Calculated properties

[DFT (r2SCAN)] Mg0.125Zn0.875GeAs2 [I-42d, tetragonal], chemically disordered alloy: ⟨d_NN(Zn–As)⟩ = 2.46 Å, ⟨d_NN(Mg–As)⟩ = 2.56 Å